Crystal  Symmetry  Method  Result
RaBaPb  Pnma  r²SCAN+rVV10  crystal density 6.84 g/cc; energy relative to the most stable decomposition products -16 meV atom⁻¹; cohesion energy 3.03 eV per atom
orthorhombic Mo2TiH6  Immm, no. 71  r2SCAN  crystal density 6.41 g/cc; energy relative to the most stable decomposition products 36 meV atom⁻¹; cohesion energy 3.47 eV per atom; N(E_F) 0.45 per eV per atom
KSrTiNbO6  P4mm  r2SCAN  crystal density 4.82 g/cc; cohesion energy 6.19 eV per atom
Cs2Sr2BiAs  P4mm  r²SCAN+rVV10  crystal density 4.49 g/cc; energy relative to the most stable decomposition products 19 meV atom⁻¹; cohesion energy 2.79 eV per atom